- Ra2CeS4 [Pbam, #55]: r2SCAN+rVV10 energy above hull 15 meV/atom, cohesive energy 5.07 eV/atom, density 5.47 g/cm³, formation energy with spin-orbit coupling -2.216 eV/atom
- HgMoCl6 [P-1]: r2SCAN+U+rVV10 distance to the next valence band of its spin 0.21 eV
- ScPd2Bi [Fm-3m, #225]: r²SCAN nearest neighbours (Pd–Bi) 2.90 Å, nearest neighbours (Sc–Pd) 2.90 Å
- La4Zn3Ga [R-3m, #166], (11-20) surface, film thickness 7.8 Å: r²SCAN (remark: doubtful: the cell's symmetry or starting geometry may have kept it from a lower structure) surface energy 0.83 J/m²
- Ti3Co5 [Cmmm, #65], under uniaxial strain of +0.5% in the [001] direction: MACE-MPA-0 (machine-learned potential) energy relative to the unstrained cell 0.165 meV/atom, uniaxial stress, positive in tension 0.861 GPa
- Ba2Re6S11 [R-3c, #167], (10-14) surface, S termination above S, Re and S, from the bulk band edges: r²SCAN surface ionization energy 4.53 eV
- clinopyroxene LiGe2VO6: r2SCAN+U elastic constant (C11) 196 GPa, elastic constant (C12) 79.4 GPa, elastic constant (C13) 49.6 GPa, elastic constant (C22) 181 GPa, elastic constant (C23) 59.6 GPa, elastic constant (C33) 191 GPa
- tetragonal Cu2ZnGeS4(110)/cubic Mg2Sn(110) junction: r2SCAN+rVV10 work of separation 1.13 J/m², shortest distance across 2.39 Å, interface dipole 1.32 eV
- Na5Eu4Si4O16F [I-4, #82]: r²SCAN energy above hull 0.0 meV/atom, cohesive energy 5.58 eV/atom, density 4.88 g/cm³
- MnFe [Pm-3m, #221]: r²SCAN largest atomic moment 3.26 μB, magnetisation 0.00 T, size of the spin polarisation at Fermi level 0.00 %, lead of parallel spins over the best other order -123 meV per magnetic atom
- monoclinic hafnium oxide [P2_1/c, #14], H–N defect pair (H_i–N_i): r²SCAN (remark: the host may rearrange around H_i–N_i(-4); H_i–N_i(-4) may not be converged; H_i–N_i can rearrange into a lower defect; N_i(-3) can rearrange into a lower defect; the host may rearrange around N_i(-3); N_i can rearrange into a lower defect) binding energy (positive if they attract) (H_i(-1) + N_i(-3) → H_i–N_i(-4)) -0.31 eV
- BaTi2P2O [P4/mmm, #123]: r²SCAN plasma frequency 1.01 eV, rms Fermi velocity 1.86 ×10⁵ m/s, resistivity times mean free path 99.4 ×10⁻¹⁶ Ω m², lowest plasma frequency 0.73 eV, highest plasma frequency 1.13 eV, resistivity times mean free path along best axis 84.3 ×10⁻¹⁶ Ω m²
- ZnGaAlO4 [Imma], Si on Ga's site: DD-RSH-CAM transition level above valence band (+1/0) 6.73 eV, transition level below conduction band (+1/0) 0.05 eV
- SrMnP [P4/nmm]: HSE06 density of states within about 0.2 eV of the Fermi level 0.164 states/eV per atom, spin polarisation near the Fermi level -53.90 %, largest spin moment on one atom 4.262 μB
- Bi2InO4F [C2/m]: r²SCAN strongest infrared line 291 cm-1, strongest infrared line's intensity 1563 km/mol, total infrared intensity 6836 km/mol, highest polar longitudinal frequency 542 cm-1
- Hf5Se3S [Cm]: MACE-MPA-0 (machine-learned potential) volume 21.3 Å³ per atom
- Cs2PdSe2 [Immm]: r2SCAN+rVV10 bulk modulus 31 GPa
- CaInI3 [Cmcm, #63]: r²SCAN net magnetic moment 0.00 μB per atom
- Ti3NbMo [C2/m]: r²SCAN mean Bader charge (Ti) 0.62 e, mean Bader charge (Nb) -0.38 e, mean Bader charge (Mo) -1.47 e
- Y3Ag [Pnma]: r²SCAN formation energy -0.13 eV per atom
- rhombohedral Y2Fe17N3: r2SCAN+SOC magnetic anisotropy constant -0.49 MJ/m³, magnetic anisotropy energy -0.049 meV per magnetic atom, spin magnetisation 1.88 T [experiment: Y2Fe17N3 (Th2Ni17 type, P63/mmc): magnetic anisotropy constant -1.1 MJ/m³; Y2Fe17N3 (phase not stated): saturation magnetisation 1.47 T]
- Dy2NiMnO6 [P21/c]: r2SCAN+U bulk over shear modulus 2.11, longitudinal sound speed 6.27 km/s, transverse sound speed 3.38 km/s, mean sound speed 3.77 km/s, Debye temperature 508 K, minimum lattice thermal conductivity 1.5 W/(m K)
- BaAu2Te2 [I4_1/amd, #141], hole-type charge carriers: r2SCAN+SOC Seebeck coefficient at 600 K (doping 1e+18 per cm³) 591 μV/K, Seebeck coefficient at 600 K (doping 1e+19 per cm³) 394 μV/K, Seebeck coefficient at 600 K (doping 1e+20 per cm³) 208 μV/K, Seebeck coefficient at 600 K (doping 1e+21 per cm³) 69 μV/K
- CsGdHgSe3 [Cmcm], at 300 K: r2SCAN+rVV10 lattice thermal conductivity 1.0 W/(m K), isotopically pure lattice thermal conductivity 1.0 W/(m K), lattice thermal conductivity in 100 nm grains 0.81 W/(m K), lattice thermal diffusivity 0.80 mm²/s, isochoric heat capacity 1.29 MJ/(m³ K), heat capacity weighted anharmonic linewidth percent of frequency 2.8
- W2Co [I4/mcm, #140]: r²SCAN largest spin moment within a sphere 0.47 μB
- amorphous 56La2O3-44Al2O3 (mol%): r²SCAN (remark: a learned potential made the glass) static dielectric constant 18.404
- CaNi2SiAs [I4mm, #107]: r²SCAN wavelength (dip in reflectance) 600 nm, reflectance (dip in reflectance) 34 %
- LuNiRu [Imma, #74], (011) surface: r²SCAN adsorption energy of whole H2O in r2SCAN -1.13 eV
- Sr2Pd4Sn3Sb [P-4m2, #115]: r²SCAN plasma frequency 4.47 eV, rms Fermi velocity 6.42 ×10⁵ m/s, resistivity times mean free path 16.5 ×10⁻¹⁶ Ω m², lowest plasma frequency 2.59 eV, highest plasma frequency 5.15 eV, resistivity times mean free path along best axis 12.2 ×10⁻¹⁶ Ω m²
- TbPdGa2 [Cmcm, #63]: r²SCAN states at the Fermi level per eV per atom of its element (Tb 5d) 0.68, states at the Fermi level per eV per atom of its element (Pd 4d) 0.18, states at the Fermi level per eV per atom of its element (Ga 4s) 0.030, states at the Fermi level per eV per atom of its element (Ga 4p) 0.29
- orthorhombic LaRh(001)/hexagonal AlN(10-10) junction: r2SCAN+rVV10 (remark: this method failed a lab check: work of separation) work of separation 2.13 J/m²
- FeAlGe [P4/nmm, #129], sheared by +2.25% between the [110] and [001] axes: HSE06 (remark: without LO-TO splitting) highest zone-center phonon frequency 379 cm⁻¹